Simulation summary

Mg2PtGa (P63/mmc) by DFT (r2SCAN) => absorption of a small sphere in water (400 to 700 nm) 19 μm²/μm³, absorption of a small sphere in water (700 to 1350 nm) 4.6 μm²/μm³
Hf2ZrNi2 (P4/mbm) by DFT (r2SCAN) => absorption of a small sphere in water (400 to 700 nm) 18 μm²/μm³, absorption of a small sphere in water (700 to 1350 nm) 3.9 μm²/μm³
Ti4C3S (P63/mmc) by DFT (r2SCAN) => absorption of a small sphere in water (400 to 700 nm) 13 μm²/μm³, absorption of a small sphere in water (700 to 1350 nm) 5.8 μm²/μm³
TiMnNi2Pt2Al2 (P-4m2) by DFT (r2SCAN) => absorption of a small sphere in water (400 to 700 nm) 14 μm²/μm³, absorption of a small sphere in water (700 to 1350 nm) 6.5 μm²/μm³
Ni4Cu3Zn2 (C2/m) by DFT (r2SCAN) => absorption of a small sphere in water (400 to 700 nm) 18 μm²/μm³, absorption of a small sphere in water (700 to 1350 nm) 4.7 μm²/μm³
MgInSn2 (P4/mmm) by DFT (r2SCAN) => absorption of a small sphere in water (400 to 700 nm) 5.6 μm²/μm³, absorption of a small sphere in water (700 to 1350 nm) 1.8 μm²/μm³
Hf5Ru4Ir (P4/mmm) by DFT (r2SCAN) => absorption of a small sphere in water (400 to 700 nm) 12 μm²/μm³, absorption of a small sphere in water (700 to 1350 nm) 5.8 μm²/μm³
WPt2Ag (P4/mmm) by DFT (r2SCAN) => absorption of a small sphere in water (400 to 700 nm) 12 μm²/μm³, absorption of a small sphere in water (700 to 1350 nm) 3.9 μm²/μm³
ScGa2Al6 (C2/m) by DFT (r2SCAN) => absorption of a small sphere in water (400 to 700 nm) 6.0 μm²/μm³, absorption of a small sphere in water (700 to 1350 nm) 1.9 μm²/μm³
Hf6MoPd (I4/mmm) by DFT (r2SCAN) => absorption of a small sphere in water (400 to 700 nm) 14 μm²/μm³, absorption of a small sphere in water (700 to 1350 nm) 5.4 μm²/μm³
Ca2Ir2Sn (C2/c) by DFT (r2SCAN) => absorption of a small sphere in water (400 to 700 nm) 13 μm²/μm³, absorption of a small sphere in water (700 to 1350 nm) 6.0 μm²/μm³
CuInGa3 (P21/m) by DFT (r2SCAN) => absorption of a small sphere in water (400 to 700 nm) 5.2 μm²/μm³, absorption of a small sphere in water (700 to 1350 nm) 1.4 μm²/μm³